1. GaAlO$_3$ (gallium aluminum oxide) in Cm: PBEsol conventional cell volume (Z = 4) 201.8 Å³
2. IrMoO$_6$ (iridium molybdenum oxide) in P2$_1$/c: r2SCAN conventional cell volume (Z = 2) 203.4 Å³
3. Mn3NiMgO8 in R-3m: PBE+U conventional cell volume (hexagonal axes) 438.0 Å³, number of atoms in the cell 39, volume per atom 11.23 Å³
4. Ag$_2$GeTe$_3$ in Cm: r2SCAN conventional cell volume 375.9 Å³, number of formula units Z 2, volume per atom 31.33 Å³